First-principles data

* monoclinic W5SbO18(NO2) in C2: r2SCAN+U density 6.44 g/cm^3
* rhombohedral Y3Co2Al7 in R-3m: DFT (r2SCAN) density 4.39 g/cm^3